DFT results

## EuPdAl₄Si₂ (P4/mmm)
r²SCAN results
net magnetization: 0.56 T
spin polarization P at the Fermi energy: 20 %

## MnFePtAl (F4̄3m)
r²SCAN results
Fe local moment: 2.35 Bohr magnetons
Pt local moment: 0.16 Bohr magnetons
Al local moment: -0.08 Bohr magnetons

## Rb₂PbF₄ (Pbam)
r2SCAN shifted to the HSE06 gap results
direct-transition absorption onset at α = 1 × 10⁴ cm⁻¹: 5.67 eV
calculated onset–gap separation (E_onset − E_gap): 0.70 eV
direct-transition absorption onset at α = 10 × 10⁴ cm⁻¹: 5.85 eV
direct optical absorption coefficient α at λ = 589 nm: 0.00 per μm
limiting efficiency of a 0.5-micrometre-thick solar cell based on the direct absorption spectrum: 0.0 %

## BiMnNbO₅ (P1̄)
HSE results
calculated energy band gap: 3.7 eV

## HfZrAl₂ (P4/mmm)
r²SCAN results
volume: 19 Å³ per atom

## Zr3PtNiMnAl3 (P-6)
r²SCAN results
K_0: 152 GPa

## Ibam Ba2ZnBi2(010) on F-43m BP(100)
r2SCAN+rVV10 with HSE06 band edges results
valence band offset of Ba₂ZnBi₂ with respect to BP: 0.63 eV
conduction band offset of Ba₂ZnBi₂ with respect to BP: -1.29 eV

## ThGeO₄ (I4₁/a)
r²SCAN results
4p orbital population per Ge atom (occupied states): 0.9
centroid of the occupied Ge 4p PDOS (E_VBM = 0): -3.77 eV
2p orbital population per O atom (occupied states): 4.9
centroid of the occupied O 2p PDOS (E_VBM = 0): -1.95 eV

## EuGeRuO₆ (P312)
r²SCAN results
EFG tensor eigenvalue V_zz for Ge: 1.25 ×10²¹ V/m²
quadrupole asymmetry parameter for germanium: 0.89
abs(C_Q) for Ge: 5.93 MHz
highest nuclear quadrupole resonance frequency of germanium: 0.922 MHz
EFG tensor eigenvalue V_zz for Ru: 1.80 ×10²¹ V/m²
quadrupole asymmetry parameter for ruthenium: 0.46

## CsAlVO(PO₄)₂·H₂O (P2₁/c)
r2SCAN+U results
electron density-of-states effective mass: 32 m_e
N_C (300 K): 4.6e+21 cm⁻³
splitting between the lowest CB and the next like-spin CB: 0.00 eV
m_dh*: 22 m_e
effective density of states in the valence band at 300 K: 2.5e+21 cm⁻³
energy separation to the next valence band of the same spin: 0.00 eV

## CaLaYAg (P4mm)
r²SCAN results
magnetization M: 0.0 μB per atom

## epsilon-Au₃In, under 6 GPa pressure
r²SCAN results
lowest optical phonon frequency at Γ (imaginary shown as negative): 48.36 cm^-1

## AgAu₅In₂ (Pbam)
r²SCAN results
mean Bader effective charge Q_B of Ag: 0.14 e
mean Bader effective charge Q_B of Au: -0.37 e
mean Bader effective charge Q_B of In: 0.85 e

## Co2IrO6 (P42/mnm)
r2SCAN+U shifted to the HSE06 gap results
refractive index for 589 nm light polarised normal to the c axis: 4.59
refractive index along the c axis at 589 nm: 4.96

## Tl₂UPuSe₄ (P2/m)
r2SCAN+rVV10 results
ΔH_f: -1.3 eV/atom

## HfMo₂C₂N (P3m1)
PET-OMat-S (machine-learned potential) results
volume: 11 Å³ per atom

## Cu2SnSeS2 (Cmc21)
r²SCAN results
nearest-neighbour Cu–S distance: 2.29 angstrom
nearest-neighbour Sn–S distance: 2.42 angstrom
nearest-neighbour Cu–Se distance: 2.48 angstrom

## monoclinic TaS₃ (P2₁/m)
r2SCAN+rVV10 results
real part of the dielectric constant at a wavelength of 633 nm: 12
imaginary part of the dielectric constant at a wavelength of 633 nm: 2.7

## AgBeAlSe₃ (P2₁)
HSE results
calculated direct gap E_g^dir: 3.14 eV

## CaZr2Ge2O6(BO3)2 (R-3), (10-17) surface
r²SCAN results
surface energy: 1.1 J/m2

## orthorhombic ErCrO₃
HSE results
remark: 4f moments left out
size of the largest magnetic moment inside any chromium atomic sphere: 2.41 Bohr magnetons
measured: ordered moment 2.9 μB (for Cr, 4.2 K)

## BP(110) grown on FeSi(110)
r2SCAN+rVV10 with HSE06 band edges results
valence band offset of BP with respect to FeSi: -0.03 eV
conduction band offset of BP with respect to FeSi: 0.46 eV

## Y₂Pd₂Pt₄Si (I4/mmm)
r²SCAN results
EFG tensor eigenvalue V_zz for Si: 1.83 ×10²¹ V/m²
quadrupole asymmetry parameter for silicon: 0.00

## Rb2Li2CaZnSe4 (C222)
GGA-PBEsol results
lowest optical phonon frequency at Γ (imaginary shown as negative): 44.73 cm^-1
direction-averaged optical dielectric constant: 4.536
n_∞ (orientational average): 2.130